Calculated properties

SrLaMgTaO6 (Pc), La vacancy / r²SCAN with HSE06 band edges / (2+/3+) charge transition level above the VBM: 0.25 eV / (2+/3+) charge transition level below the CBM: 5.55 eV / (+/2+) charge transition level above the VBM: 0.91 eV / (+/2+) charge transition level below the CBM: 4.89 eV / (3-/2-) charge transition level above the VBM: 1.55 eV / (3-/2-) charge transition level below the CBM: 4.25 eV
amorphous SiO (atomic ratio Si:O = 93:7, ρ = 2.376 g/cm³) / r²SCAN+rVV10 (remark: a learned potential made the glass) / harmonic cV at 100 K: 0.298 J/g·K / harmonic cV at 150 K: 0.461 J/g·K / harmonic cV at 200 K: 0.582 J/g·K / harmonic cV at 250 K: 0.666 J/g·K / harmonic cV at 300 K: 0.724 J/g·K / harmonic cV at 400 K: 0.795 J/g·K
AlV2C MAX phase (P6_3/mmc, No. 194) / r2SCAN meta-GGA / bulk modulus K: 186 GPa; vs experiment: bulk modulus 152 GPa (sound velocities)
defect chalcopyrite Al2CdTe4 / r2SCAN meta-GGA / V/N: 33.1 Å3/atom
orthorhombic InMgBa (Pnma, No. 62) / r2SCAN meta-GGA / spectral width of the hyperbolic regime: 0.00 eV / interband ε2 averaged over 800–2500 nm: 24
CaCuAs2 (Cmcm) / r2SCAN meta-GGA / colour parameter L*: 72 / a*: 5 / b*: 6 / C*ab: 8
monoclinic GaAg3I6 (C2, No. 5) / HSE06 hybrid DFT / computed Eg^dir: 2.53 eV
tetragonal GaCrRh2 (P4/mmm, No. 123) / r2SCAN meta-GGA / colour parameter L*: 78 / a*: -1 / b*: 4 / C*ab: 4
monoclinic Fr3GeS3 (C2/m, No. 12) / HSE06 hybrid DFT / computed Eg^dir: 3.06 eV / computed Eg^SOC: 2.85 eV / computed minimum direct band gap with spin-orbit coupling: 3.04 eV
hexagonal Zr2CP (P6_3/mmc, No. 194) / r2SCAN meta-GGA / absorption cross section per particle volume (C_abs/V) for a small sphere immersed in water, 400 to 700 nm: 12 μm²/μm³ / absorption cross section per particle volume (C_abs/V) for a small sphere immersed in water, 700 to 1350 nm: 7.8 μm²/μm³
tetragonal Tl2MgSiSe4 (I-42m, No. 121), (001) in-plane biaxial strain of -1% / CAM-B3LYP / computed minimum direct band gap: 3.512 eV
rhombohedral RhFeF6 (R-3, No. 148) / r²SCAN+U shifted to the HSE06 gap / n(0): 1.78 / electronic dielectric constant: 3.18 / optical constant n at 589 nm: 1.85 / birefringence Δn at long wavelengths: 0.041 / 589 nm birefringence: 0.056 / Vd: 12
MgPdGa3 (P21/c) / r2SCAN meta-GGA / average Bader volume per Mg atom: 6.8 Å3 / average Bader volume per Pd atom: 21.5 Å3 / average Bader volume per Ga atom: 19.3 Å3
tetragonal Si2BP (I-42d, No. 122) / r2SCAN meta-GGA / crystal density: 2.68 g/cc / formation energy with respect to competing phases: 36 meV atom⁻¹ / E_coh: 4.93 eV per atom
Ca4PdCu3 (Pmm2) / r2SCAN meta-GGA / Re εr at 633 nm wavelength: -8.8 / imaginary relative permittivity (2nk) at 633 nm: 13
BaScV2O8 (P-3m1) / r2SCAN meta-GGA / V/N: 16.5 Å3/atom
orthorhombic Rb2TeSe2 (Cmc2_1, No. 36), n-type carriers / HSE06 + spin-orbit coupling / S (900 K, doping 1e+18 cm⁻³): -618 uV/K / S (900 K, doping 1e+19 cm⁻³): -420 uV/K / S (900 K, doping 1e+20 cm⁻³): -224 uV/K / S (900 K, doping 1e+21 cm⁻³): -73 uV/K
trigonal MoSeS (P-3m1, No. 164), V_{Mo} center, at the allowed chemical potentials that minimize its formation energy / r²SCAN+rVV10 with HSE06 band edges / midgap formation energy: 3.89 eV
trigonal Bi2Sn2KRb (P3m1, No. 156), V_{Bi}^× center (site 1 of 2), 24-atom simulation cell / r2SCAN meta-GGA / average outward breathing displacement of the defect's nearest neighbours: -0.411 Å / maximum displacement of a host atom from its unrelaxed position: 0.412 Å
Li3Y2MnS6 (P-1) / r2SCAN meta-GGA / Js: 0.20 T
amorphous Si25.5Na8.2Li7.4O58.8 / r²SCAN+rVV10 (remark: a learned potential made the glass) / harmonic cV at 500 K: 1.07 J/g·K / harmonic cV at 600 K: 1.13 J/g·K
hexagonal Ag2Ba2AsSb (P-6m2, No. 187), V_{As}^× center, 24-atom simulation cell / HSE06 hybrid DFT (remark: doubtful) / net spin magnetisation per cell: 0.500 μ_B / maximum local spin moment: 0.026 μ_B
amorphous In<sub>0.67</sub>Ga<sub>0.14</sub>Zn<sub>0.11</sub>Al<sub>0.08</sub>O<sub>1.445</sub> / r²SCAN+rVV10 (remark: a learned potential made the glass; this method failed its lab check; its conductivities tend to be low) / 600 K thermal conductivity by the Allen-Feldman (AF) method: 0.879 W/mK
tetragonal YCeS2F2 (P4mm, No. 99) / r2SCAN meta-GGA / total magnetic moment per atom: 0.17 μB per atom